AgGaO2 (Pna2_1) by r²SCAN -> volume of the conventional unit cell (Z = 4) 218.0 Å³, volume per atom 13.62 Å³
Ba3Ta6Si4O26 (P-62m) by HSE -> volume of the conventional unit cell (Z = 1) 547.6 Å³, volume per atom 14.04 Å³
LaAlF6 (Fm-3m) by GGA-PBEsol -> volume of the conventional unit cell 563.2 Å³, number of atoms in the cell 32
BaSrSnS4 (P2_1/m) by r²SCAN+rVV10 -> volume of the conventional unit cell 393.1 Å³, number of formula units Z 2, volume per atom 28.08 Å³